Simulation summary

1. Tl2HgSnTe4 in I-42m, #121: hybrid DFT (HSE06) cell volume 542.2 Å³, number of formula units Z 2
2. NbSnS4 in P-6m2: rVV10 cell volume 129.0 Å³, number of atoms in the cell 6
3. Pt4Si in Cmmm: DFT (r2SCAN) cell volume 154.4 Å³, number of formula units Z 2
4. Ba4SrTe5 in R-3m, #166: r²SCAN+rVV10 cell volume (hexagonal axes) 1257 Å³, number of atoms in the cell 30, volume per atom 41.91 Å³